Calculated properties

| Compound | Symmetry | Case | Method | Remark | Result |
|---|---|---|---|---|---|
| silver magnesium gallium sulfide AgMg$_2$GaS$_4$ | I-42m | hole transport | r2SCAN with spin–orbit coupling | - | highest power factor over relaxation time (300 K) 19 ×10¹⁰ W/(m K² s); highest power factor over relaxation time (600 K) 28 ×10¹⁰ W/(m K² s); highest power factor over relaxation time (900 K) 33 ×10¹⁰ W/(m K² s) |
| cadmium indium tin arsenide CdIn$_2$SnAs$_4$ | I-42m | hole transport | r2SCAN with spin–orbit coupling | The undoped crystal's own electrons and holes change the coefficient by 10 μV/K or more up to 10¹⁹ per cm³ at 300 K, up to 10¹⁹ at 600 K and up to 10²⁰ at 900 K, and the second set's often at heavier doping and lower temperature too. Those values, of which some even have their sign reversed, hang on the gap, and on giving electrons and holes the same relaxation time. r2SCAN usually makes a gap too narrow. HSE06 gives these bands a gap of 0.30 eV | highest power factor over relaxation time (with a coefficient of at least 100 microvolt per K, 300 K) 5.7 ×10¹⁰ W/(m K² s); highest power factor over relaxation time (with a coefficient of at least 100 microvolt per K, 600 K) 28 ×10¹⁰ W/(m K² s) |
| K$_3$MoO$_3$(PO$_4$) | C2/m | conduction electrons | r2SCAN with spin–orbit coupling | The electrons are so heavy that they may hop rather than move in bands, which the calculation assumes | highest power factor over relaxation time (300 K) 5.8 ×10¹⁰ W/(m K² s); highest power factor over relaxation time (600 K) 5.9 ×10¹⁰ W/(m K² s); highest power factor over relaxation time (900 K) 5.1 ×10¹⁰ W/(m K² s) |
| orthorhombic CaH$_2$ | - | hole transport | HSE06 with spin–orbit coupling | - | highest power factor over relaxation time (300 K) 14 ×10¹⁰ W/(m K² s); highest power factor over relaxation time (600 K) 33 ×10¹⁰ W/(m K² s); highest power factor over relaxation time (900 K) 49 ×10¹⁰ W/(m K² s) |
| cadmium beryllium oxide Cd$_2$BeO$_3$ | Cmc2$_1$ | hole transport | HSE06 with spin–orbit coupling | - | highest power factor over relaxation time (300 K) 24 ×10¹⁰ W/(m K² s); highest power factor over relaxation time (600 K) 49 ×10¹⁰ W/(m K² s); highest power factor over relaxation time (900 K) 63 ×10¹⁰ W/(m K² s) |
| yttrium magnesium telluride Y$_2$MgTe$_4$ | C2/m | conduction electrons | r2SCAN with spin–orbit coupling | The undoped crystal's own electrons and holes change the coefficient by 10 μV/K or more up to 10¹⁸ per cm³ at 900 K, and the second set's often at heavier doping and lower temperature too. Those values hang on the gap, and on giving electrons and holes the same relaxation time. r2SCAN usually makes a gap too narrow. HSE06 gives these bands a gap of 1.25 eV | highest power factor over relaxation time (300 K) 23 ×10¹⁰ W/(m K² s); highest power factor over relaxation time (600 K) 51 ×10¹⁰ W/(m K² s); highest power factor over relaxation time (900 K) 76 ×10¹⁰ W/(m K² s) |
| bismuth scandium oxide BiScO$_4$ | P2/c | conduction electrons | r2SCAN with spin–orbit coupling | - | highest power factor over relaxation time (with a coefficient of at least 100 microvolt per K, 300 K) 2.9 ×10¹⁰ W/(m K² s); highest power factor over relaxation time (with a coefficient of at least 100 microvolt per K, 600 K) 16 ×10¹⁰ W/(m K² s) |
| Rh$_2$O$_3$(II) | - | conduction electrons | r2SCAN with spin–orbit coupling | The undoped crystal's own electrons and holes change the coefficient by 10 μV/K or more up to 10¹⁹ per cm³ at 900 K, and the second set's often at heavier doping and lower temperature too. Those values hang on the gap, and on giving electrons and holes the same relaxation time. r2SCAN usually makes a gap too narrow. HSE06 gives these bands a gap of 2.53 eV | highest power factor over relaxation time (300 K) 13 ×10¹⁰ W/(m K² s); highest power factor over relaxation time (600 K) 34 ×10¹⁰ W/(m K² s); highest power factor over relaxation time (900 K) 51 ×10¹⁰ W/(m K² s) |
| Sr$_3$GeO | Imma | hole transport | r2SCAN with spin–orbit coupling | The undoped crystal's own electrons and holes change the coefficient by 10 μV/K or more up to 10¹⁸ per cm³ at 600 K and up to 10¹⁹ at 900 K, and the second set's often at heavier doping and lower temperature too. Those values hang on the gap, and on giving electrons and holes the same relaxation time. r2SCAN usually makes a gap too narrow. HSE06 gives these bands a gap of 0.56 eV | highest power factor over relaxation time (300 K) 5.3 ×10¹⁰ W/(m K² s); highest power factor over relaxation time (600 K) 17 ×10¹⁰ W/(m K² s); highest power factor over relaxation time (900 K) 30 ×10¹⁰ W/(m K² s) |
| yttrium niobium rhodium antimonide YNbRh$_2$Sb$_2$ | Pmn2$_1$ | conduction electrons | HSE06 with spin–orbit coupling | - | highest power factor over relaxation time (300 K) 6.5 ×10¹⁰ W/(m K² s); highest power factor over relaxation time (600 K) 23 ×10¹⁰ W/(m K² s); highest power factor over relaxation time (900 K) 41 ×10¹⁰ W/(m K² s) |
| lanthanum bismuth oxide La$_3$BiO$_3$ | C2/m | hole transport | HSE06 with spin–orbit coupling | - | highest power factor over relaxation time (300 K) 16 ×10¹⁰ W/(m K² s); highest power factor over relaxation time (600 K) 41 ×10¹⁰ W/(m K² s); highest power factor over relaxation time (900 K) 59 ×10¹⁰ W/(m K² s) |
| Ba$_4$RhSbO$_8$ | Cmmm | conduction electrons | HSE06 with spin–orbit coupling | - | highest power factor over relaxation time (300 K) 9.1 ×10¹⁰ W/(m K² s); highest power factor over relaxation time (600 K) 18 ×10¹⁰ W/(m K² s); highest power factor over relaxation time (900 K) 27 ×10¹⁰ W/(m K² s) |
| 2H-Ge$_{0.5}$Si$_{0.5}$ | - | conduction electrons | HSE06 with spin–orbit coupling | - | highest power factor over relaxation time (300 K) 56 ×10¹⁰ W/(m K² s); highest power factor over relaxation time (600 K) 130 ×10¹⁰ W/(m K² s); highest power factor over relaxation time (900 K) 200 ×10¹⁰ W/(m K² s) |
| TaSbO$_5$ | C2/c | hole transport | r2SCAN with spin–orbit coupling | - | highest power factor over relaxation time (300 K) 6.5 ×10¹⁰ W/(m K² s); highest power factor over relaxation time (600 K) 19 ×10¹⁰ W/(m K² s); highest power factor over relaxation time (900 K) 32 ×10¹⁰ W/(m K² s) |
| SrAl2(P2O7)2 | P-1 | holes | HSE06 with spin–orbit coupling | The holes are so heavy that they may hop rather than move in bands, which the calculation assumes | highest power factor over relaxation time (300 K) 8.3 ×10¹⁰ W/(m K² s); highest power factor over relaxation time (600 K) 13 ×10¹⁰ W/(m K² s); highest power factor over relaxation time (900 K) 13 ×10¹⁰ W/(m K² s) |
| ordered MgSnAs$_{0.5}$P$_{1.5}$ | C2 | hole transport | HSE06 with spin–orbit coupling | - | highest power factor over relaxation time (300 K) 13 ×10¹⁰ W/(m K² s); highest power factor over relaxation time (600 K) 41 ×10¹⁰ W/(m K² s); highest power factor over relaxation time (900 K) 68 ×10¹⁰ W/(m K² s) |
| Ag$_3$AsS$_4$ | Pmn2$_1$ | conduction electrons | r2SCAN with spin–orbit coupling | The undoped crystal's own electrons and holes change the coefficient by 10 μV/K or more up to 10¹⁸ per cm³ at 900 K, and the second set's often at heavier doping and lower temperature too. Those values hang on the gap, and on giving electrons and holes the same relaxation time. r2SCAN usually makes a gap too narrow. HSE06 gives these bands a gap of 1.56 eV | highest power factor over relaxation time (300 K) 1.6 ×10¹⁰ W/(m K² s); highest power factor over relaxation time (600 K) 5.2 ×10¹⁰ W/(m K² s); highest power factor over relaxation time (900 K) 9.6 ×10¹⁰ W/(m K² s) |